Calculated properties

## CaGe3Se4 [Pm]
r2SCAN+rVV10 results
maximum acousto-optic figure of merit M2 for longitudinal waves: 4075.55 10⁻¹⁵ s³/kg
highest value of the Brillouin figure n⁷p²/(ρv): 146831 10⁻⁹ m² s/kg
orientation-averaged dn/dp: 193.59 10⁻³ per GPa
stress-optical constant C_max: 254.62 per TPa